First-principles data

tetragonal CdMgLa2 (space group P4/mmm, #123)
functional: GGA-PBEsol
lowest optical-branch frequency at the BZ center (negative for an imaginary mode): 81.32 cm⁻¹

tetragonal AlPd9Nb2 (space group P4/mmm, #123)
functional: r²SCAN
P(EF): 39 %

La2Zn4Ga3Si (space group P-4m2)
functional: r²SCAN
Poisson's ratio: 0.29
crystallographic density Dx: 6.68 g cm⁻³
bulk modulus (K): 80.2 GPa

hexagonal ZnSr2As2 (space group P-6m2, #187)
functional: r2SCAN+rVV10
modulus of elasticity in shear: 27.7 GPa
tensile modulus: 68.5 GPa
Poisson's ratio: 0.24
crystallographic density Dx: 4.77 g cm⁻³
bulk modulus (K): 41.2 GPa
universal anisotropy factor AU: 0.19

KBaCu2Te4 (space group I4mm), (114) surface
functional: GGA-PBEsol
surface energy per unit area: 0.36 J/m²

triclinic Ga27As26N (space group P1, #1)
functional: HSE
calculated electronic band gap: 1.07 eV

monoclinic W5Te8 (space group C2/m, #12)
functional: AM05
electronic DOS in a window of about ±0.4 eV centered on the Fermi energy: 0.561 states/eV per atom

tetragonal Ca2SeS (space group P4/mmm, #123), T = 600 K
functional: r²SCAN
frequency at 50% cumulative lattice thermal conductivity for 100 nm grains: 101 cm⁻¹
frequency at 90% cumulative lattice thermal conductivity for 100 nm grains: 179 cm⁻¹

C4H2ClF6N3O (space group P-1)
functional: r2SCAN+rVV10 shifted to the HSE06 gap
long-wavelength refractive index: 1.62
electronic part of the relative permittivity (εel): 2.63
n(589 nm): 1.66
static electronic birefringence: 0.374
birefringence Δn at 589 nm: 0.441
V-number: 22

orthorhombic ZrCa2O4 (space group Pbam, #55), Li replacing Ca
functional: r2SCAN with HSE06 band edges
remark: further charges may be stable
E_ZPL (electron capture, initial charge 0): 4.54 eV
relaxation energy for electron capture in charge state 0: 1.28 eV
avg. phonon energy (e⁻ capture at q = 0): 51 meV
lower bound to the Huang-Rhys S factor for electron capture at a centre in charge state 0: 25.4
classical CC-diagram barrier to nonradiative electron trapping by a defect of charge 0: 2.06 eV
emission peak energy for radiative electron capture in charge state 0: 3.26 eV

YScZn2Sn2 (space group P63/mmc)
functional: r²SCAN
calculated E_gap with SO coupling: 0.00 eV

CuCdGaS3 (space group Cm)
functional: HSE06 + spin-orbit coupling
Seebeck coefficient α at 900 K without doping: -474 uV/K

calcite-type VBO3
functional: r2SCAN+U
pressure dependence ∂νi/∂P of the highest-frequency vibration: 4.1 cm-1/GPa
−d ln ω_max/d ln V: 0.66
minimum of −∂ln ωi/∂ln V over modes with ωi ≥ 50 cm-1: -0.42
K0: 198 GPa

monoclinic Ba6PSe2Cl3 (space group C2/m, #12)
functional: r2SCAN+rVV10
avg. Bader vol. (Ba): 29.7 Å^3
avg. Bader vol. (P): 41.8 Å^3
avg. Bader vol. (Se): 41.4 Å^3
avg. Bader vol. (Cl): 33.8 Å^3

monoclinic GaLa5 (space group C2/m, #12)
functional: r²SCAN
Js: 0.017 T
P(EF): -3 %

trigonal VBe4O5 (space group P3m1, #156)
functional: r2SCAN+U
compression modulus: 200 GPa